Compound, Space group, Theory, Result
V3OsSi4, R3, r²SCAN, unit-cell volume (hexagonal axes) 313.0 Å³; number of atoms in the cell 24
FeMoO4Cl, P4/nmm, PBE, volume of the unit cell 262.2 Å³; number of formula units Z 2
MoNbS2Se2, P3m1, GFN1-xTB (tight binding), volume of the unit cell 107.5 Å³; number of atoms in the cell 6
K3Pa2NpN6, C2/m, r²SCAN, volume of the unit cell 423.8 Å³; number of atoms in the cell 24; volume per atom 17.66 Å³
Sc4CSe3, Cmmm, MACE-MPA-0 (machine-learned potential), cell volume (16 atoms) 292.6 Å³
intermetallic SrMgIn2Al, I-4m2, PBEsol, conventional cell volume 256.4 Å³; number of atoms in the cell 10
CaLa2SnO6, R-3, SCAN, cell volume V (hexagonal axes) 433.1 Å³; number of formula units Z 3
AuScO2, R-3m, LDA, "unit-cell volume (hexagonal axes, 12 atoms) 157.4 Å³"
In2AgLiSe2S2, C2, r²SCAN, conventional cell volume (16 atoms) 405.8 Å³
Cd2SSe, P3m1, SevenNet-0 (machine-learned potential), cell volume 112.3 Å³; number of formula units Z 1; volume per atom 28.08 Å³
rutile SnO2, -, PBEsol, conventional cell volume 75.42 Å³; number of formula units Z 2
silver lead aluminum arsenide AgPbAlAs2, Pmmm, LDA, volume of the unit cell 130.3 Å³; number of formula units Z 1; volume per atom 26.07 Å³